Simulation summary

| crystal | symmetry | theory | result |
|---|---|---|---|
| Rb3CmBr6 | P2_1/c | r2SCAN+rVV10 | ⟨V_Bader⟩(Rb) 29.4 Å³; average Bader volume of Cm 20.1 Å³; ⟨V_Bader⟩(Br) 45.0 Å³ |
| sodium tellurate | Pbcn | r2SCAN | ⟨V_Bader⟩(Na) 8.4 Å³; ⟨V_Bader⟩(Te) 9.0 Å³; ⟨V_Bader⟩(O) 16.2 Å³ |
| Sr2MnRhO6 | I4/m | r2SCAN+U | ⟨V_Bader⟩(Sr) 15.0 Å³; ⟨V_Bader⟩(Mn) 6.7 Å³; ⟨V_Bader⟩(Rh) 10.5 Å³; ⟨V_Bader⟩(O) 11.5 Å³ |
| RuRh6Ga | P4/mmm | r2SCAN | ⟨V_Bader⟩(Ru) 13.3 Å³; ⟨V_Bader⟩(Rh) 14.2 Å³; ⟨V_Bader⟩(Ga) 11.0 Å³ |
| Sr3Mg2Zn7 | R-3m | r2SCAN | ⟨V_Bader⟩(Sr) 20.2 Å³; ⟨V_Bader⟩(Mg) 8.5 Å³; ⟨V_Bader⟩(Zn) 26.1 Å³ |
| Ca12MgCu6 | Im-3 | r2SCAN | ⟨V_Bader⟩(Ca) 19.9 Å³; ⟨V_Bader⟩(Mg) 84.2 Å³; ⟨V_Bader⟩(Cu) 40.1 Å³ |
| La2C | Fd-3m | r2SCAN | ⟨V_Bader⟩(La) 30.8 Å³; ⟨V_Bader⟩(C) 19.6 Å³ |
| Na2AgNiO4 | P2/m | r2SCAN+U | ⟨V_Bader⟩(Na) 7.8 Å³; ⟨V_Bader⟩(Ag) 14.1 Å³; ⟨V_Bader⟩(Ni) 8.3 Å³; ⟨V_Bader⟩(O) 13.1 Å³ |
| GdFe2GeP | I4mm | r2SCAN | ⟨V_Bader⟩(Gd) 16.8 Å³; ⟨V_Bader⟩(Fe) 12.4 Å³; ⟨V_Bader⟩(Ge) 18.9 Å³; ⟨V_Bader⟩(P) 18.3 Å³ |
| La2Ni4RhSb3 | P-4m2 | r2SCAN | ⟨V_Bader⟩(La) 21.4 Å³; ⟨V_Bader⟩(Ni) 14.8 Å³; ⟨V_Bader⟩(Rh) 20.0 Å³; ⟨V_Bader⟩(Sb) 23.4 Å³ |
| ilmenite-type NiMnO3 | - | r2SCAN+U | ⟨V_Bader⟩(Ni) 8.6 Å³; ⟨V_Bader⟩(Mn) 6.6 Å³; ⟨V_Bader⟩(O) 10.7 Å³ |
| Hf2VPt9 | P4/mmm | r2SCAN | ⟨V_Bader⟩(Hf) 11.3 Å³; ⟨V_Bader⟩(V) 9.5 Å³; ⟨V_Bader⟩(Pt) 17.4 Å³ |
| 2M-CaZrTi2O7 | - | r2SCAN | ⟨V_Bader⟩(Ca) 11.3 Å³; ⟨V_Bader⟩(Zr) 10.1 Å³; ⟨V_Bader⟩(Ti) 7.0 Å³; ⟨V_Bader⟩(O) 13.1 Å³ |
| TaNb2MoCo2 | Fmm2 | r2SCAN | ⟨V_Bader⟩(Ta) 15.5 Å³; ⟨V_Bader⟩(Nb) 14.9 Å³; ⟨V_Bader⟩(Mo) 17.1 Å³; ⟨V_Bader⟩(Co) 13.6 Å³ |
| YIrF7 | P21/c | r2SCAN | ⟨V_Bader⟩(Y) 11.8 Å³; ⟨V_Bader⟩(Ir) 12.1 Å³; ⟨V_Bader⟩(F) 14.2 Å³ |
| Ti17O24N6 | C2 | r2SCAN+U | ⟨V_Bader⟩(Ti) 7.3 Å³; ⟨V_Bader⟩(O) 13.7 Å³; ⟨V_Bader⟩(N) 15.4 Å³ |
| C8H20AuClN4O2 | C2/c | r2SCAN+rVV10 | ⟨V_Bader⟩(N) 13.6 Å³; ⟨V_Bader⟩(H) 5.1 Å³; ⟨V_Bader⟩(Au) 31.8 Å³; ⟨V_Bader⟩(C) 7.8 Å³; ⟨V_Bader⟩(O) 16.1 Å³; ⟨V_Bader⟩(Cl) 32.8 Å³ |
| NiPt | P2 | r2SCAN | ⟨V_Bader⟩(Ni) 10.5 Å³; ⟨V_Bader⟩(Pt) 16.0 Å³ |
| NiRhSn4 | I4/mcm | r2SCAN | ⟨V_Bader⟩(Ni) 14.5 Å³; ⟨V_Bader⟩(Rh) 18.6 Å³; ⟨V_Bader⟩(Sn) 21.1 Å³ |
| C16H28MnN10O10 | P-1 | r2SCAN+rVV10 | ⟨V_Bader⟩(Mn) 10.2 Å³; ⟨V_Bader⟩(C) 9.0 Å³; ⟨V_Bader⟩(O) 18.1 Å³; ⟨V_Bader⟩(N) 12.5 Å³; ⟨V_Bader⟩(H) 4.2 Å³ |
| Cs3Pu2Br9 | P-3m1 | r2SCAN+U | ⟨V_Bader⟩(Cs) 42.7 Å³; ⟨V_Bader⟩(Pu) 21.2 Å³; ⟨V_Bader⟩(Br) 42.9 Å³ |
| BaCa2RhO5 | Immm | r2SCAN | ⟨V_Bader⟩(Ba) 22.9 Å³; ⟨V_Bader⟩(Ca) 11.7 Å³; ⟨V_Bader⟩(Rh) 10.4 Å³; ⟨V_Bader⟩(O) 13.4 Å³ |
| Ca3Cu3(AsO4)4 | P2_1/c | r2SCAN+U | ⟨V_Bader⟩(Ca) 12.3 Å³; ⟨V_Bader⟩(Cu) 10.3 Å³; ⟨V_Bader⟩(As) 7.7 Å³; ⟨V_Bader⟩(O) 15.3 Å³ |
| YNi4Si | Cmmm | r2SCAN | ⟨V_Bader⟩(Y) 13.9 Å³; ⟨V_Bader⟩(Ni) 13.1 Å³; ⟨V_Bader⟩(Si) 13.4 Å³ |